| formula | symmetry | case | theory | harmonic heat capacity C_V at 298 K (r2SCAN) [J/(mol K)] | measured |
|---|---|---|---|---|---|
| Ag2CdO4 | I41/amd, No. 141 | - | r2SCAN, harmonic, at constant volume | 140.0 | - |
| BCaO4Sc | Pnma, No. 62 | - | r2SCAN, harmonic, at constant volume | 119.0 | - |
| C3La2N6 | C2/c, No. 15 | - | r2SCAN, harmonic, at constant volume | 183 | - |
| Ga2MoO6 | P42/mnm, No. 136 | - | r2SCAN, harmonic, at constant volume | 167.4 | - |
| LiCu2Mn5Te8 | P-4m2 | - | r2SCAN, harmonic, at constant volume | 382 | - |
| YTaGe | P4/nmm | - | r2SCAN+rVV10, harmonic, at constant volume | 71.1 | - |
| CdMg2Se3 | Cc, No. 9 | element: Cd | r2SCAN+rVV10, harmonic, at constant volume | 139.2 | - |
| BP | P63mc | - | r2SCAN, harmonic, at constant volume | 28.8 | BP (zincblende, F-43m): heat capacity 30.25 J/(mol K) (298.15 K) |